| compound | symmetry | theory | largest spin moment within a sphere [μB] | best other order less best altermagnet [meV per magnetic atom] |
|---|---|---|---|---|
| AgIrF5 | C2/c | r2SCAN | 0.46 | -2.9 |